Simulation summary

Crystal; Symmetry; System; Theory; Remark; Electronic heat capacity coefficient γ [mJ/(mol K²)]
VPd2Ag; P4/mmm; -; PBEsol+DMFT; -; 12.428
FeIr8; I4/mmm; +3% isotropic strain within the (001) plane; PBEsol+DMFT; -; 35.325
VPd3Se4; P-43m; -; PBEsol+DMFT; -; 34.752
TiZn2Ge; P4/mmm; -; PBEsol+DMFT; -; 3.392
NbPt; Pmma; -; PBEsol+DMFT; -; 4.228
TaMoMnGe; F-43m; -; PBEsol+DMFT; -; 25.308
MoC2; P6/mmm; in the MoB2 lattice; PBEsol+DMFT; -; 5.670
iron chromium sulfide (FeCr2S4); C2/m; 12 GPa; PBEsol+DMFT; -; 14.343
Co2AgCu3; P4/mmm; -; PBEsol+DMFT; -; 112.08
W5Rh; P4/mmm; in the Cr5Rh lattice; PBEsol+DMFT; -; 10.278
Pd8SbTe2; C2/m; -; PBEsol+DMFT; -; 10.29
Co2PtTe6(11-20) surface; P-31m; 13.4 Å thick layer; PBEsol+DMFT; -; 15.282
Y2PdCdAl4; Amm2; -; PBEsol+DMFT; -; 8.216
Sc2Co3Ir; R-3m; -; PBEsol+DMFT; -; 18.132
Hf4NbN4; I4/m; -; PBEsol+DMFT; -; 7.137
WPdPt; Cmcm; +2.4% isotropic strain within the (100) plane; PBEsol+DMFT; -; 4.572
NbPd(110) surface; P4/mmm; 7.9 Å thick layer; PBEsol+DMFT; -; 6.620
Fe2Ir; Cmcm; -; PBEsol+DMFT; not the ground state; 14.466
cobalt distannide (CoSn2); I4/mcm; -; PBEsol+DMFT; -; 4.752
CaMn2P2; P-3m1; -; PBEsol+DMFT; -; 63.50
TaNbN2; Pmma; -; PBEsol+DMFT; -; 1.992
Hf2MnRh(110) surface; Fm-3m; 4.5 Å thick layer; PBEsol+DMFT; -; 37.576
ZrPdSn; P6_3mc; -; PBEsol+DMFT; -; 2.034
CoNiW2P4; P-3m1; at 3 GPa; PBEsol+DMFT; -; 7.472
CoRuPd2Si2; P-4m2; -; PBEsol+DMFT; -; 31.716
Rh6ZnPt; Cmmm; -; PBEsol+DMFT; -; 23.288
NiPtGe4; P2/m; 1/1 SL; PBEsol+DMFT; -; 5.694
RhAg4; I4/m; -2.4% axial strain in the [001] direction; PBEsol+DMFT; -; 6.355
MgHfRh4Zn2; P4/mmm; -; PBEsol+DMFT; -; 6.992
HfNbWC2; R3m; -; PBEsol+DMFT; -; 3.155
VS2; P-3m1; -; PBEsol+DMFT; -; 7.212
CoPdS3; R3c; -; PBEsol+DMFT; -; 10.230